Calculated properties

## PbRh₂Sn₃ (Fmm2)
HSE06 hybrid DFT results
lowest optical phonon at the zone centre (negative if imaginary): 85.73 cm⁻¹

## CsNaS (P4/nmm), electrons
HSE06 + SOC results
Seebeck coefficient at 600 K (doping 1e+18 per cm³): -548 μV/K
Seebeck coefficient at 600 K (doping 1e+19 per cm³): -354 μV/K
Seebeck coefficient at 600 K (doping 1e+20 per cm³): -179 μV/K
Seebeck coefficient at 600 K (doping 1e+21 per cm³): -47 μV/K

## Fd-3m LiGa(111) on I-42d SiO2(110)
r²SCAN+rVV10 with HSE06 band edges results
remark: this method failed a lab check: a barrier's change between two metals on one substrate
electron barrier: 1.48 eV
hole barrier: 6.35 eV

## Cl₆CsPuSr (P-31c)
r²SCAN+U results
other spins edge below the valence band top: 1.99 eV
other spins edge above the conduction band bottom: 1.68 eV

## Al₂Dy₃Ni₆ (Im-3m)
r2SCAN meta-GGA results
bulk modulus: 110 GPa

## LiNbO3-type LiO₃Ta, substitutional Ti on the Li site
r²SCAN with HSE06 band edges results
transition level above valence band (+3/+2): 3.91 eV
transition level below conduction band (+3/+2): 1.47 eV
transition level above valence band (+2/+1): 4.57 eV
transition level below conduction band (+2/+1): 0.81 eV

## Rb₂Se₂Te (Cmc2₁), T = 300 K
r²SCAN+rVV10 results
cubic forces at classical thermal displacements percent of harmonic: 29
four phonon percent of heat carrying phonons scattering: 11
tunnelling percent of conductivity: 17

## amorphous Mg0.8Zr0.2O1.2 on 4H-SiC
r2SCAN meta-GGA results
remark: a learned potential made the glass
insulator density: 3.572 g/cm³
insulator's optical permittivity: 3.256

## C₁₀H₁₀LiNO₃ (C2), electrons
HSE06 + SOC results
Seebeck coefficient at 600 K (doping 1e+18 per cm³): -756 μV/K
Seebeck coefficient at 600 K (doping 1e+19 per cm³): -557 μV/K
Seebeck coefficient at 600 K (doping 1e+20 per cm³): -358 μV/K
Seebeck coefficient at 600 K (doping 1e+21 per cm³): -150 μV/K

## O₄PtV (I4₁md)
DFT (PBEsol) results
remark: not the ground state
volume: 10 Å³/atom

## Se₂TlY (P6₃/mmc), ε_biax = +1% in the (0001) plane
r2SCAN meta-GGA results
volume: 30 Å³/atom

## KH (Fm-3m), H vacancy
r²SCAN with HSE06 band edges results
emission width at 300 K (hole capture at charge 0): 0.59 eV

## Co7Ga (I4/mmm)
MACE-MPA-0 (machine-learned potential) results
volume: 11 Å³/atom

## SrCaPtAl (R3m)
r²SCAN+rVV10 results
absorption of a small sphere in water (400 to 700 nm): 47 μm²/μm³
absorption of a small sphere in water (700 to 1350 nm): 10 μm²/μm³

## Ga₄GeSi₃Te₄ (Cm)
vdW-DF results
formation energy: -0.2 eV/atom

## CaLa4Ag5 (P4/mmm)
r2SCAN meta-GGA results
states at the Fermi level per eV per atom of its element (Ca 3d): 0.48
states at the Fermi level per eV per atom of its element (La 5d): 1.12
states at the Fermi level per eV per atom of its element (La 4f): 0.12
states at the Fermi level per eV per atom of its element (Ag 4d): 0.064